Simulation summary

Compound & Case & Functional & κL (isotopically pure) [W/(m·K)] & Isochoric heat capacity per unit volume [MJ/(m³ K)] & Heat-capacity-weighted phonon–phonon linewidth in per cent of frequency & Force from third-order IFCs as % of that from second-order IFCs at classical thermal displacements \\
\hline
Ca3Ga2Si3O12 garnet & at 600 K & r²SCAN & 4.4 & 3.44 & 2.5 & 19 \\